formula; symmetry; case; functional; remark; result
SrErF5; C2/c; -; HSE06; 4f levels left out; theoretical band gap 9.62 eV
Tl2AsBi; I-42d; -2.4% equibiaxial strain in (110); GGA-PBEsol; -; "density of states within about 0.2 eV of the Fermi level 0.166 states/eV per atom; energy relative to the unstrained cell 7.370 meV/atom; mean in-plane stress, positive in tension -1.412 GPa"
Hf3TaS6Se2; C2/m; -; HSE06+D3(BJ); -; theoretical band gap 0.00 eV
CdZn4Se4Te; R3m; -; GGA-PBEsol; -; lowest optical phonon at the zone centre (negative if imaginary) 24.68 cm⁻¹
PbSnTe2; R-3m; start: r²SCAN; GW (G₀W₀@r2SCAN); -; theoretical band gap 0.69 eV
Rb4PdP2Se8; P-1; -; r2SCAN+rVV10; -; "electron mass (at 8° from the normal to the bc plane) 0.75 m_e; electron mass (at 10° from c) 2.9 m_e; electron mass (at 7° from the normal to the ac plane) 7.0 m_e"
VCo2Pt6; Fmmm; -; r²SCAN; metallic, and in good metals electrons carry most of the heat; "bulk over shear modulus 2.38; longitudinal sound speed 4.63 km/s; transverse sound speed 2.41 km/s; mean sound speed 2.69 km/s; Debye temperature 331 K; minimum lattice thermal conductivity 0.90 W/(m K)"
Ru2VGe; P4/mmm; -; r²SCAN; -; "absorption of a small sphere in water (400 to 700 nm) 7.5 μm²/μm³; absorption of a small sphere in water (700 to 1350 nm) 2.3 μm²/μm³"
MgBeS2; I-42d; Li on Mg's site; r2SCAN with HSE06 band edges; -; emission width at 300 K (electron capture at charge 0) 0.50 eV
SnAs3Te6; P21/m; -; r2SCAN+rVV10; -; "elastic constant (C44) 15.2 GPa; elastic constant (C55) 10.5 GPa; elastic constant (C66) 18.1 GPa; elastic constant (C35) 3.7 GPa"
Ba2Mn2As2O; C2/m; (111) surface plane, top layer Mn, then Ba, from the bulk band edges; r²SCAN; -; surface ionization energy 3.35 eV
CoSb2O6 (cobalt antimonate); P42/mnm; temp. 300 K; r2SCAN+U; -; "lattice thermal conductivity (a) 26 W/(m K); lattice thermal conductivity (b) 26 W/(m K); lattice thermal conductivity (c) 31 W/(m K)"
CuP2Se; Pbca; point defect V_P, 8c position, (x, y, z) = (0.2, 0.52, 1.0); r2SCAN+rVV10 with HSE06 band edges; further charges may be stable; "zero phonon line (hole capture at charge -2) 1.19 eV; relaxation energy (hole capture at charge -2) 0.30 eV; mean phonon energy (hole capture at charge -2) 11 meV; lower bound on the Huang Rhys factor (hole capture at charge -2) 26.7; classical barrier to nonradiative capture (hole capture at charge -2) 0.64 eV; emission peak if radiative (hole capture at charge -2) 0.88 eV"
WCu; P-1; -; r²SCAN; -; formation energy 0.05 eV per atom
Hf3Al2B4; R32; uniaxially strained by -0.8% along [1-100]; HISS; -; theoretical band gap 0.00 eV
AuScO2; P63/mmc; -; r²SCAN; with spin-orbit coupling; energy above competing phases 31 meV/atom